Computed values

Compound	Space group	Method	Remark	Result
scandium vanadium silicide ScVSi2	Pmn21, orthorhombic	PET-OMat-S (machine-learned potential)	-	unit cell volume (8 atoms) 123.8 Å³; volume per atom 15.48 Å³
CaMg5Sb4	P-3m1	mBEEF	-	unit cell volume 272.4 Å³; number of formula units Z 1; volume per atom 27.24 Å³
palladium manganese antimonide PdMnSb	I-4m2, tetragonal	SevenNet-0 (machine-learned potential)	not the ground state; doubtful	unit cell volume 121.1 Å³; number of atoms in the cell 6
lead cadmium tin sulfide Pb2CdSn2S5	R-3m, rhombohedral	GGA-PBEsol	-	unit cell volume (hexagonal axes, 30 atoms) 707.7 Å³
nickel copper phosphide NiCuP2	P-3m1, trigonal	HSE06	-	unit cell volume (4 atoms) 53.36 Å³; volume per atom 13.34 Å³
AuIn5S4Se4	P-42m	GGA-PBEsol	-	unit cell volume 361.7 Å³; number of atoms in the cell 14
cubic perovskite lead(II) titanate	-	r²SCAN	-	unit cell volume 60.95 Å³; number of atoms in the cell 5
Y2GaAl4Si	Amm2	SevenNet-l3i5 (machine-learned potential)	doubtful: it relaxed to a cell whose proportions differ from the given one's by over 8%	unit cell volume (16 atoms) 306.2 Å³; volume per atom 19.14 Å³
AsBeGeP	Cc, monoclinic	r²SCAN	-	unit cell volume 297.3 Å³; number of atoms in the cell 16
Nb3Co4Ag intermetallic	C2/m, monoclinic	GGA-PBEsol	-	unit cell volume 219.3 Å³; number of formula units Z 2
K2PtSiTe4	I4/mcm, tetragonal	r2SCAN+rVV10	-	unit cell volume (Z = 4) 1003 Å³
layered LiNiO2	R-3m	SevenNet-0 (machine-learned potential)	-	unit cell volume (hexagonal axes) 104.7 Å³; number of atoms in the cell 12
RuAl3	P63/mmc	r²SCAN	-	unit cell volume (Z = 2) 121.8 Å³
scandium titanium nitride ScTi9N9	P-1, triclinic	r²SCAN	-	unit cell volume 192.5 Å³; number of atoms in the cell 19
dialuminium titanium pentaoxide	Cmc21, orthorhombic	r²SCAN	-	unit cell volume (Z = 4) 326.1 Å³
barium strontium iodide BaSrI4	Imma, orthorhombic	r2SCAN+rVV10	-	unit cell volume 1154 Å³; number of formula units Z 4